First-principles data

tetragonal ScAl2Ge [I4/mmm] was studied in PBEsol with the coupling to phonons, where its Sommerfeld coefficient equals 3.36 mJ/(mol K²).
Within PBEsol with the coupling to phonons, Zr2Nb2C3 [C2/m] is found to have a Sommerfeld coefficient of 6.42 mJ/(mol K²).